- Ag3TeBr2Cl6 (C2/m, no. 12): r2SCAN+rVV10 energy above hull 42 meV/atom, cohesive energy 2.51 eV/atom, states at Fermi level 0.54 per eV per atom, unenhanced Sommerfeld coefficient 15.4 mJ/(mol K²), density 4.47 g/cm³, formation energy with spin-orbit coupling -0.596 eV/atom
- Ca5Ag2Sn (I4/mcm): DFT-r2SCAN energy above hull 15 meV/atom, cohesive energy 2.87 eV/atom, states at Fermi level 0.45 per eV per atom, unenhanced Sommerfeld coefficient 8.40 mJ/(mol K²), density 3.69 g/cm³, formation energy with spin-orbit coupling -0.440 eV/atom